First-principles data

| Formula | Symmetry | Method | Result |
|---|---|---|---|
| Ni2Ru | P2/m | MACE-MPA-0 (machine-learned potential) | conventional cell volume 72.18 Å³; number of atoms in the cell 6 |
| olivine-type beryllium aluminum oxide | - | r2SCAN | unit cell volume (28 atoms) 227.9 Å³ |
| In2NP | P3m1 | PBE | volume of the unit cell 167.4 Å³; number of atoms in the cell 8 |
| NbV2Se2 | P-3 | r2SCAN+rVV10 | cell volume (15 atoms) 276.0 Å³; volume per atom 18.40 Å³ |